Simulation summary

r2SCAN gives CaTiIrAl [P4/nmm] (-1.5% biaxial strain in the (110) plane) a calculated band gap of 0.00 eV. r2SCAN+U predicts that Na₂TiCl₄ [Pbam] has an elastic constant (C44) of 16.4 GPa, an elastic constant (C55) of 10.5 GPa and an elastic constant (C66) of 14.1 GPa. HSE06 gives Mn₂Fe₃Al₄ [P3̄m1] (pressurized to 12 GPa) a density of states within about 0.2 eV of the Fermi level of 0.234 states/eV per atom, a spin polarisation near the Fermi level of -17.56 % and a largest spin moment on one atom of 3.665 μB. AM05 predicts that Rb₂SrMgBi₂ [P4̄m2] (cell parameters taken from Cs₂SrMgBi₂) has a lowest optical phonon at the zone centre (negative if imaginary) of 42.53 cm⁻¹. r2SCAN+rVV10 gives C₃H₈N₁₀O₄ [P1̄] a gap slope with pressure of -268 meV/GPa, a calculated gap slope with log volume of 3.61 eV, a calculated least direct gap slope with log volume of 3.30 eV and a hydrostatic bulk modulus of 13.5 GPa. r2SCAN+rVV10 predicts that Li₂Ca₂BiSb [P6̄m2] has an energy above hull of 30 meV/atom, a cohesive energy of 3.18 eV/atom, a density of 4.69 g/cm³ and a formation energy with spin-orbit coupling of -0.997 eV/atom. r2SCAN+rVV10 gives HfO₂(100) (Pca2₁) deposited on ScN(100) (Fm3̄m) a work of separation of 1.89 J/m², a shortest distance across of 2.04 Å and an interface dipole of 1.90 eV. r2SCAN+rVV10 predicts that Ti3SbS8 [R-3m] has an electrons per atom (filled shells, Ti 3d) of 2.6, an electrons per atom (filled shells, Sb 5s) of 1.6, a band centre from the Fermi level (filled shells, Sb 5s) of -9.90 eV, an electrons per atom (filled shells, Sb 5p) of 2.4, an electrons per atom (filled shells, S 3p) of 4.6 and a band centre from the Fermi level (filled shells, S 3p) of -3.06 eV. PBEsol gives TlMgScCl₆ [P312] a lowest optical phonon at the zone centre (negative if imaginary) of 38.06 cm⁻¹, a mean electronic relative permittivity of 3.323, a long-wavelength refractive index (mean over directions) of 1.823 and a birefringence (extraordinary less ordinary index) of -0.004. r2SCAN+rVV10 gives CsYP₂S₇ [P2₁/c] a field gradient Vzz (Cs) of 3.59 ×10²¹ V/m², a field gradient's asymmetry (Cs) of 0.79, a quadrupole coupling size (Cs) of 0.298 MHz, a highest NQR line (Cs) of 0.060 MHz, a field gradient Vzz (Y) of -4.47 ×10²¹ V/m² and a field gradient's asymmetry (Y) of 0.33. PBEsol gives Ni₂AuAgPb₄ [P2/m] (cell parameters taken from Ni₂AuAgSn₄) a bulk modulus of 135 GPa. r2SCAN+U gives CaLaMnFeO6 [Pc] a mean spins with what they induce (Mn) of 3 μB and a mean spins with what they induce (Fe) of 5 μB. r2SCAN+rVV10 predicts that FePt(101) (P4/mmm) deposited on MgF₂(101) (P4₂/mnm) has a shortest distance across of 2.04 Å and an interface dipole of 0.413 eV. r2SCAN0 predicts that Cs₂TlCl₅ [I4mm] (-0.75% [110] uniaxial strain) has a calculated smallest direct gap of 4.618 eV, an energy relative to the unstrained cell of 0.108 meV/atom and a uniaxial stress, positive in tension of -0.079 GPa. r2SCAN gives Sr₃SeTe₂ [P3̄m1] a density of 4.670 g/cm³, a mean distance to the nearest neighbour of 3.262 Å, a lattice constant a of 4.638 Å, a lattice constant c of 11.39 Å and a mean distance from the Sr site to its 6 nearest neighbours of 3.284 Å. r2SCAN gives Ti₂Sn(0001) [P6₃/mmc] (TiSn-terminated, with Ti beneath) a work function of 4.25 eV. r2SCAN + spin-orbit coupling gives SrMgUO₅ [C2/c] a valence spin splitting of 0.00 meV, a valence spin splitting coefficient α of 0.00 eV Å, a conduction spin splitting of 0.00 meV and a conduction spin splitting coefficient α of 0.00 eV Å. r2SCAN gives KAm(NH₂)₄ [C2/c] a site moments (Am) of 5.54 μB. HSE06 + spin-orbit coupling gives positive charge carriers (holes) in AgBiSnS₃ [P2₁/m] a highest power factor over relaxation time (with a coefficient of at least 100 microvolt per K, 300 K) of 8.2 ×10¹⁰ W/(m K² s). HSE06 gives a hafnium-for-aluminum substitution (Hf_Al) in rhombohedral LaAlO₃ (remark: shallow levels aren't counted) an only stable charge of 1 e. PBEsol+SOC gives YAuZn₂Ge [I4mm] (cell parameters taken from CaAuZn₂Ge) a density of states within about 0.2 eV of the Fermi level of 0.367 states/eV per atom. r2SCAN+U gives KNa₂FeO₃ [Pnma] a net moment of 0.00 μB/atom. r2SCAN+U+rVV10 gives PbMnO₃ [P2/c] a resistivity times mean free path along worst axis of 497 ×10⁻¹⁶ Ω m² and a spin polarisation of current of 91 %. HSE06 gives a zinc-for-aluminum substitution (Zn_Al) in Al₆Ge₅ [R3̄c] (1 out of 24) a calculated widest gap near the Fermi level of 0.695 eV and a calculated gap between filled and empty levels of 0.000 eV.